DFT results

crystal, symmetry, functional, result
B31 NiSi, -, "phonons alone in r2SCAN, at 300 K", mean free path of electrons at 300 K in r2SCAN 14.4 nm
Sr4Ca5, "I4/mmm, no. 139", r2SCAN meta-GGA, site moments (Sr) 0.06 μB